Computed values

LaAcO2Te (I4mm) | r²SCAN | bulk modulus B: 68 GPa
monoclinic HfPd2Au6 intermetallic (C2/m) | r²SCAN | bulk modulus B: 160 GPa
Ti6AlSb2 (P-62m) | r²SCAN | bulk modulus B: 115 GPa
rhombohedral V3Mn2Al2 intermetallic (R-3m) | r²SCAN | bulk modulus B: 115 GPa
C26H22N4O2 (P-1) | r2SCAN+rVV10 | bulk modulus B: 14 GPa
KNaCu2S2 (Pmma), Cm order with 57% unlike pairs | PET-OMat-S (machine-learned potential) | bulk modulus B: 46 GPa
hexagonal Sc3PtAl3Sn2 intermetallic (P-62m) | r²SCAN | bulk modulus B: 96 GPa
monoclinic Ca2NiIrO6 (calcium nickel iridium oxide) (C2/m) | r2SCAN+U | bulk modulus B: 155 GPa